{"formula": "SmPS", "sg": "Pnma", "xc": "r2SCAN", "second-order elastic constant C11 [GPa]": 176, "second-order elastic constant C12 [GPa]": 18.7, "second-order elastic constant C13 [GPa]": 49.5, "second-order elastic constant C22 [GPa]": 203, "second-order elastic constant C23 [GPa]": 40.9, "second-order elastic constant C33 [GPa]": 154}
{"formula": "AgMgCrF6", "sg": "P-31c", "xc": "r2SCAN+U", "second-order elastic constant C11 [GPa]": 113, "second-order elastic constant C12 [GPa]": 62.4, "second-order elastic constant C13 [GPa]": 41.4, "second-order elastic constant C33 [GPa]": 53.2, "second-order elastic constant C44 [GPa]": 15.8, "second-order elastic constant C15 [GPa]": 5.7}
{"formula": "La3Zn11", "sg": "Immm", "xc": "r2SCAN", "second-order elastic constant C44 [GPa]": 44.0, "second-order elastic constant C55 [GPa]": 16.2, "second-order elastic constant C66 [GPa]": 40.9}
{"formula": "Cd2V2O7 (cadmium pyrovanadate)", "sg": "P-1", "xc": "r2SCAN", "second-order elastic constant C24 [GPa]": 0.3, "second-order elastic constant C25 [GPa]": -1.8, "second-order elastic constant C26 [GPa]": -4.0, "second-order elastic constant C34 [GPa]": -4.4, "second-order elastic constant C35 [GPa]": 2.7, "second-order elastic constant C36 [GPa]": -9.8}
{"formula": "Bi2CdS4", "sg": "C2/m", "xc": "r2SCAN+rVV10", "second-order elastic constant C11 [GPa]": 70.9, "second-order elastic constant C12 [GPa]": 30.1, "second-order elastic constant C13 [GPa]": 27.7, "second-order elastic constant C22 [GPa]": 95.9, "second-order elastic constant C23 [GPa]": 25.4, "second-order elastic constant C33 [GPa]": 53.7}
{"formula": "YSbSe3", "sg": "P21/m", "xc": "r2SCAN+rVV10", "second-order elastic constant C44 [GPa]": 10.2, "second-order elastic constant C55 [GPa]": 12.0, "second-order elastic constant C66 [GPa]": 24.5, "second-order elastic constant C15 [GPa]": 2.0, "second-order elastic constant C25 [GPa]": -0.5, "second-order elastic constant C35 [GPa]": -1.5}
{"formula": "Ba2Pt4InGa3", "sg": "P-4m2", "xc": "r2SCAN", "second-order elastic constant C11 [GPa]": 125, "second-order elastic constant C12 [GPa]": 66.2, "second-order elastic constant C13 [GPa]": 78.3, "second-order elastic constant C33 [GPa]": 121, "second-order elastic constant C44 [GPa]": 28.8, "second-order elastic constant C66 [GPa]": 3.3}
{"formula": "YZnGa", "sg": "P63mc", "xc": "r2SCAN", "second-order elastic constant C11 [GPa]": 171, "second-order elastic constant C12 [GPa]": 46.9, "second-order elastic constant C13 [GPa]": 44.5, "second-order elastic constant C33 [GPa]": 122, "second-order elastic constant C44 [GPa]": 77.8}
{"formula": "MnTi3Te6", "sg": "R-3", "xc": "r2SCAN", "second-order elastic constant C11 [GPa]": 86.2, "second-order elastic constant C12 [GPa]": 23.2, "second-order elastic constant C13 [GPa]": 23.0, "second-order elastic constant C33 [GPa]": 54.4, "second-order elastic constant C44 [GPa]": 29.6, "second-order elastic constant C14 [GPa]": -0.8}
{"formula": "SrAuSb", "sg": "P63/mmc", "xc": "r2SCAN+rVV10", "second-order elastic constant C11 [GPa]": 139, "second-order elastic constant C12 [GPa]": 62.2, "second-order elastic constant C13 [GPa]": 24.1, "second-order elastic constant C33 [GPa]": 67.2, "second-order elastic constant C44 [GPa]": 26.6}
{"formula": "C12H16Cs2N12O16Zn", "sg": "C2/m", "xc": "r2SCAN+rVV10", "remark": "elastically unstable", "second-order elastic constant C46 [GPa]": 8.2}
{"formula": "ZrNbRh6", "sg": "P63/mmc", "xc": "r2SCAN", "second-order elastic constant C11 [GPa]": 437, "second-order elastic constant C12 [GPa]": 164, "second-order elastic constant C13 [GPa]": 148, "second-order elastic constant C33 [GPa]": 470, "second-order elastic constant C44 [GPa]": 109}
{"formula": "ZrTaMn", "sg": "Imma", "xc": "r2SCAN", "second-order elastic constant C11 [GPa]": 215, "second-order elastic constant C12 [GPa]": 84.6, "second-order elastic constant C13 [GPa]": 61.1, "second-order elastic constant C22 [GPa]": 242, "second-order elastic constant C23 [GPa]": 82.9, "second-order elastic constant C33 [GPa]": 186}
{"formula": "DyPt8P2", "sg": "C2/m", "xc": "r2SCAN", "second-order elastic constant C44 [GPa]": 56.3, "second-order elastic constant C55 [GPa]": 60.7, "second-order elastic constant C66 [GPa]": 69.5, "second-order elastic constant C15 [GPa]": 0.0, "second-order elastic constant C25 [GPa]": -10.3, "second-order elastic constant C35 [GPa]": 13.2}
{"formula": "Co5Al4Ge", "sg": "P4/mmm", "xc": "r2SCAN", "second-order elastic constant C11 [GPa]": 281, "second-order elastic constant C12 [GPa]": 139, "second-order elastic constant C13 [GPa]": 116, "second-order elastic constant C33 [GPa]": 344, "second-order elastic constant C44 [GPa]": 122, "second-order elastic constant C66 [GPa]": 141}
{"formula": "TbCr6Ge6", "sg": "Amm2", "xc": "r2SCAN", "second-order elastic constant C44 [GPa]": 78.5, "second-order elastic constant C55 [GPa]": 84.5, "second-order elastic constant C66 [GPa]": 85.6}